Calculated properties

Crystal	Space group	Case	Functional	Remark	ΔHf [eV per atom]	lab value
MgSnO3	P4/mbm, #127	-	MACE-MPA-0 (machine-learned potential)	-	-1.89	-
NiCuIn4	P4/mmm, #123	-	r²SCAN	-	-0.14	-
BeS	P-3m1, #164	-	r2SCAN+rVV10	-	-1.10	BeS (F-43m): formation enthalpy -56.1 kcal/mol, or -1.22 eV/atom (298 K)
ordered GaTe0.625Se0.375	Pm, #6	ordering with Pm symmetry, 47% of pairs unlike	PBEsol+D3(BJ)	doubtful: it includes the strain energy of another functional's geometry	-0.34	-
Zr2Ta3Fe	P63/mmc, #194	-	r²SCAN	-	-0.03	-
GaZr3N5	Cm	-	r²SCAN	-	-1.49	-
Rb3TbHo2O6	C2/m, #12	-	r²SCAN	-	-2.98	-
LiMnC	P4/nmm, #129	-	PBEsol	-	-0.04	-
Ag2GaInS4	I-4, #82	-	PET-OMAD-S (machine-learned potential)	-	-0.48	-
FeAsS	Pmn21	-	r²SCAN	-	-0.35	-
Ba8SrCa2	C2/m, #12	-	r²SCAN	-	-0.01	-
Sr2Cu2SnSe5	C2/m, #12	-	PBEsol	-	-0.95	-
LaNiIn	P-62m	-	MACE-MPA-0 (machine-learned potential)	-	-0.48	-
calcite-type ScBO3	-	-	HSE06	-	-3.18	-
CoGe2	Fm-3m, #225	-	HSE06	-	0.05	-
Ba2SbTeSe5	Cmc21	-	r2SCAN+rVV10	-	-1.15	-
Sn4As2Se	R-3m	-	r2SCAN+rVV10	-	-0.07	-
PbBiBr5	P21/m	-	r2SCAN+rVV10	-	-0.88	-
ordered ZnS0.5Se0.5	P-4m2, #115	-	LDA	doubtful: it includes the strain energy of another functional's geometry	-0.76	-
CaPd2Al3	P6/mmm, #191	-	r²SCAN	-	-0.76	-
CaCu2Zn3	P6/mmm, #191	-	r²SCAN	-	-0.24	-
Cr2O3(PO4)	P1, #1	-	r2SCAN+U	-	-2.08	-
Ag3TaTe3Se	Pmn21, #31	-	r²SCAN	-	-0.22	-
CaLuNi2Al4	Amm2, #38	-	r²SCAN	-	-0.57	-
Ba2Cu2AsP	P-6m2, #187	-	r²SCAN	-	-0.89	-
Sr3Ga2N4	Pnna, #52	-	r²SCAN	-	-0.79	-
Zn2V2O7	P-1, #2	-	r²SCAN	-	-2.23	-
Rh2CuAl3	P4/mmm, #123	-	HSE06	doubtful: it includes the strain energy of another functional's geometry	-0.98	-
Tl5GaI6	C2/m	-	r2SCAN+rVV10	-	-0.63	-
Y5Tl3	P63/mcm, #193	-	r²SCAN	-	-0.47	-
Mg2Rh2In3	C2/m, #12	-	r²SCAN	-	-0.41	-
Cu6TaVTe8	P-4m2, #115	-	PBEsol	-	-0.21	-